DFT results

Crystal  Space group  Case  Functional  Average Mössbauer isomer shift (IS) referenced to CaSnO3 or SnO2 [mm/s]
Ag1 Ba2 Sn4 Zn3  P-4m2  119Sn Mössbauer spectroscopy  r²SCAN  2.10
Sn12 Sr3 Y1  P4/mmm  119Sn Mössbauer spectroscopy  r²SCAN  2.57
Rh4 Sn3 Y1  R-3m  119Sn Mössbauer spectroscopy  r²SCAN  1.45